Simulation summary

formula & space group & theory & photon energy at which transitions between bands give an ε2 of 1 for the best-conducting or the mean polarisation [eV] & energy of the lowest plasmon for the best-conducting or the mean polarisation [eV] \\
\hline
Ag$_2$BeCl$_6$ & C222 & r2SCAN+rVV10, for the best-conducting or the mean polarisation & 0.31 & 3.00 \\
Ca2AgO3 & Immm & r2SCAN+rVV10, for the best-conducting or the mean polarisation & 3.16 & 2.30 \\
RbHfSe2 & R-3m, #166 & r2SCAN+rVV10, for the best-conducting or the mean polarisation & 2.01 & 1.65 \\